DFT results

DFT-r2SCAN predicts that Sc6Cu5 (Immm) has a mean Bader basin volume (Sc) of 12.8 Å³ and a mean Bader basin volume (Cu) of 24.4 Å³.
HSE06 + spin-orbit coupling predicts that Ca3BN3 (P4/mmm) has a undoped Seebeck coefficient (900 K) of -213 μV/K.
DFT-r2SCAN predicts that Sr3Ir4Ge4 (I-43m) has a formation energy of -0.7 eV per atom.
DFT-r2SCAN predicts that ZnGa9Al2 (P4/mmm) has an interband ε2 (3 eV) of 4.1 and an interband ε2 (5 eV) of 1.3.
DFT-r2SCAN gives Ni2GeTe (Pmmn) a mean Bader charge (Ni) of -0.06 e, a mean Bader charge (Ge) of 0.18 e and a mean Bader charge (Te) of -0.06 e.
MACE-MPA-0 (machine-learned potential) gives Pb5STe4 (R3m) (remark: doubtful: it relaxed to a cell whose proportions differ from the given one's by over 8%) a formation energy of -0.3 eV per atom.
r2SCAN + spin-orbit coupling gives Mo2CrRh9 (P4/mmm) a spin magnetisation of 0.19 T.
DFT-PBEsol gives SrPtZn (P-62m) a bulk modulus of 72 GPa.
r2SCAN+rVV10 shifted to the HSE06 gap predicts that barium thioaluminate (I422) has a refractive index at long wavelengths of 2.05, an electronic permittivity of 4.22, a refractive index at 589 nm of 2.11, a birefringence at long wavelengths of 0.037, a birefringence at 589 nm of 0.041 and a Abbe number of 28.
DFT-HSE06 predicts that CeCuOS (P4/nmm) has a computed least direct gap of 2.54 eV.
r2SCAN + spin-orbit coupling predicts that cubic BaPtAs (remark: The undoped crystal's own electrons and holes change the coefficient by 10 μV/K or more up to 10²¹ per cm³ at 300 K, up to 10²¹ at 600 K and up to 10²¹ at 900 K, and the second set's often at heavier doping and lower temperature too. Those values, of which some even have their sign reversed, hang on the overlap, and on giving electrons and holes the same relaxation time. r2SCAN can close a real gap. HSE06 gives these bands no gap) has a undoped carriers of each sign (300 K) of 3.8e+20 per cm³, a undoped carriers of each sign (600 K) of 5.4e+20 per cm³ and a undoped carriers of each sign (900 K) of 7.8e+20 per cm³.
DFT-HSE06 gives a neutral vacant H site in Rb2KTeH (P4/mmm) (40 atoms per supercell) a computed widest gap near the Fermi level of 1.754 eV, a computed gap between filled and empty levels of 1.239 eV, a net spin moment of the cell of 1 μB and a largest spin moment on one atom of 0.021 μB.
r2SCAN+rVV10 predicts that Fm-3m ScSe(100) on a R-3c ZnCO3(10-14) substrate has a shortest distance across of 2.10 Å and an interface dipole of -0.55 eV.
DFT-r2SCAN gives LaMgCo (Cmcm) a mean Bader basin volume (La) of 25.6 Å³, a mean Bader basin volume (Mg) of 24.7 Å³ and a mean Bader basin volume (Co) of 22.9 Å³.
DFT-PBEsol predicts that Al6P5As (C222) (P = 2 GPa) has a lowest optical phonon at the zone centre (negative if imaginary) of 103.5 cm⁻¹, a mean lattice thermal conductivity at 300 K of 38.80 W/(m K) and a mean lattice thermal conductivity at 300 K with a single isotope of each element of 38.80 W/(m K).
DFT-r2SCAN gives B4P2AsSb (P-4m2) a lowest optical phonon at the zone centre (negative if imaginary) of 131.9 cm⁻¹, a mean lattice thermal conductivity at 300 K of 201.0 W/(m K), a lattice thermal conductivity across the c axis at 300 K of 246.9 W/(m K), a lattice thermal conductivity along the c axis at 300 K of 109.3 W/(m K) and a mean lattice thermal conductivity at 300 K with a single isotope of each element of 244.1 W/(m K).